Computed values

Crystal  Space group  Method  Result
TlFeC2O6  R-3  r2SCAN+U  unit cell volume (hexagonal axes) 388.8 Å³; number of atoms in the cell 30
MnP-type NiGe  -  HSE12s  unit cell volume 104.5 Å³; number of atoms in the cell 8
Fe3Pd3CoMn  P-4m2  SevenNet-l3i5 (machine-learned potential)  volume of the unit cell 106.2 Å³; number of atoms in the cell 8; volume per atom 13.27 Å³
SnPtS2Te2  P3m1  r2SCAN+D3(BJ)  cell volume 151.7 Å³; number of atoms in the cell 6
chalcopyrite GaLiTe2  -  DFT (LDA)  conventional cell volume (Z = 4) 451.9 Å³
orthorhombic BaF2  Pnma  optB88-vdW  unit-cell volume (Z = 4) 216.2 Å³
MgInGaTe2Se2  C2  DFT-r2SCAN  unit cell volume 429.1 Å³; number of formula units Z 2; volume per atom 30.65 Å³
K5SbH3I  P4mm  r2SCAN+rVV10  conventional cell volume (Z = 1) 296.5 Å³
HgMgS2  P-4m2  DFT-HSE06  unit cell volume 96.92 Å³; number of formula units Z 1
CoNpGe2  Cmcm  DFT-r2SCAN  unit cell volume (Z = 4) 285.0 Å³; volume per atom 17.81 Å³
CdSnF4  C2/c  DFT-PBEsol  conventional cell volume 370.6 Å³; number of formula units Z 4; volume per atom 15.44 Å³
Cu2MnTeO6  R3  MACE-MPA-0 (machine-learned potential)  cell volume V (hexagonal axes) 340.9 Å³; number of atoms in the cell 30
MnCaCsCl5  C2/c  r2SCAN+U+rVV10  unit cell volume (32 atoms) 1013 Å³
Pd2YO4  I41/a  DFT-r2SCAN  unit-cell volume 330.4 Å³; number of formula units Z 4
Bi3SbTe6  Cm  MACE-MPA-0+D3(BJ) (machine-learned potential)  unit-cell volume (20 atoms) 680.0 Å³
ZnRh2Ca2  Immm  MACE-MPA-0 (machine-learned potential)  unit cell volume 208.5 Å³; number of formula units Z 2; volume per atom 20.85 Å³
GaSc4Y2N7  I4mm  PET-OMAD-S+D3(BJ) (machine-learned potential)  volume of the unit cell 327.3 Å³; number of formula units Z 2; volume per atom 11.69 Å³
Hf2CN4  P-3m1  vdW-DF-cx  unit-cell volume 85.60 Å³; number of formula units Z 1; volume per atom 12.23 Å³
Fe4Ho4Si7  I4/mmm  DFT-PBE  unit cell volume (Z = 4) 944.4 Å³; volume per atom 15.74 Å³
NaBaCe2(CO3)4F  P63/mmc  r2SCAN+U  unit cell volume 516.2 Å³; number of atoms in the cell 42
Mg4Au3Ga  P4/mmm  DFT-r2SCAN  conventional cell volume (8 atoms) 142.1 Å³; volume per atom 17.76 Å³
Y4SeS2  R-3m  DFT-r2SCAN  unit cell volume (hexagonal axes) 508.3 Å³; number of atoms in the cell 21
Zn2ErSi2  I4/mmm  DFT-r2SCAN  volume of the unit cell 170.5 Å³; number of atoms in the cell 10; volume per atom 17.05 Å³
BiGaCd2O6  R3  DFT-r2SCAN  volume of the unit cell (hexagonal axes) 368.9 Å³; number of atoms in the cell 30